DFT results

Zn2CoWO6 [R3] | r²SCAN+U | elastic constant (C11) 279 GPa | elastic constant (C12) 140 GPa | elastic constant (C13) 102 GPa | elastic constant (C33) 239 GPa | elastic constant (C44) 58.1 GPa | elastic constant (C14) 8.6 GPa
Ti₄IrIn [C2/m, No. 12] | r2SCAN | elastic constant (C46) 2.7 GPa
YAs₃O₉ [Cc, No. 9] | r2SCAN | elastic constant (C11) 76.2 GPa | elastic constant (C12) 23.2 GPa | elastic constant (C13) 12.9 GPa | elastic constant (C22) 56.7 GPa | elastic constant (C23) 21.0 GPa | elastic constant (C33) 39.8 GPa
K₂Mn(SeO₄)₂·2H₂O [P1̄, No. 2] | r²SCAN+U | elastic constant (C45) 2.4 GPa | elastic constant (C46) 1.9 GPa | elastic constant (C56) 5.6 GPa
Cs₂ReO₃Cl₃ [Pnma, No. 62] | r²SCAN+rVV10 | elastic constant (C11) 25.3 GPa | elastic constant (C12) 10.8 GPa | elastic constant (C13) 16.0 GPa | elastic constant (C22) 35.1 GPa | elastic constant (C23) 12.4 GPa | elastic constant (C33) 31.9 GPa
Y₂In₃Si₂ [C2/m, No. 12] | r2SCAN | elastic constant (C44) 59.3 GPa | elastic constant (C55) 44.8 GPa | elastic constant (C66) 40.6 GPa | elastic constant (C15) 2.4 GPa | elastic constant (C25) -3.4 GPa | elastic constant (C35) 11.5 GPa
NiRuIr₆ [P4/mmm, No. 123] | r2SCAN | elastic constant (C11) 567 GPa | elastic constant (C12) 233 GPa | elastic constant (C13) 234 GPa | elastic constant (C33) 560 GPa | elastic constant (C44) 238 GPa | elastic constant (C66) 267 GPa
Ni₃Cu [Cmmm, No. 65] | r2SCAN | elastic constant (C44) 133 GPa | elastic constant (C55) 47.5 GPa | elastic constant (C66) 129 GPa
C₂H₃BF₄LiN [P2₁/c, No. 14] | r²SCAN+rVV10 | elastic constant (C11) 21.7 GPa | elastic constant (C12) 10.4 GPa | elastic constant (C13) 8.8 GPa | elastic constant (C22) 19.2 GPa | elastic constant (C23) 8.0 GPa | elastic constant (C33) 19.3 GPa
Mg₃Ru₃Ge₂Si [P6̄2m, No. 189] | r2SCAN | elastic constant (C11) 267 GPa | elastic constant (C12) 105 GPa | elastic constant (C13) 103 GPa | elastic constant (C33) 178 GPa | elastic constant (C44) 70.5 GPa
SrIrSn₂ [Cmcm, No. 63] | r2SCAN | elastic constant (C11) 148 GPa | elastic constant (C12) 37.9 GPa | elastic constant (C13) 79.7 GPa | elastic constant (C22) 77.4 GPa | elastic constant (C23) 32.0 GPa | elastic constant (C33) 117 GPa
K₂Zn(NH₂)₄ [P1̄, No. 2] | r2SCAN | elastic constant (C24) 3.4 GPa | elastic constant (C25) -0.1 GPa | elastic constant (C26) -0.1 GPa | elastic constant (C34) -1.4 GPa | elastic constant (C35) 3.9 GPa | elastic constant (C36) -2.8 GPa
CaNi₂In₉ [P6/mmm, No. 191] | r2SCAN | elastic constant (C11) 86.1 GPa | elastic constant (C12) 66.5 GPa | elastic constant (C13) 34.2 GPa | elastic constant (C33) 87.7 GPa | elastic constant (C44) 11.8 GPa
Ca₂Mg₂Cu [Ibam, No. 72] | r2SCAN (remark: elastically unstable) | elastic constant (C11) 55.2 GPa | elastic constant (C12) 22.7 GPa | elastic constant (C13) 17.9 GPa | elastic constant (C22) 51.1 GPa | elastic constant (C23) 16.4 GPa | elastic constant (C33) 41.2 GPa
BaTi(AsO₄)₂ [P3̄, No. 147] | r2SCAN | elastic constant (C11) 94.1 GPa | elastic constant (C12) 8.0 GPa | elastic constant (C13) 32.1 GPa | elastic constant (C33) 68.3 GPa | elastic constant (C44) 34.8 GPa | elastic constant (C14) 2.6 GPa
CaLa₂FeO₆ [P1̄, No. 2] | r²SCAN+U | elastic constant (C45) -9.6 GPa | elastic constant (C46) 2.9 GPa | elastic constant (C56) 6.9 GPa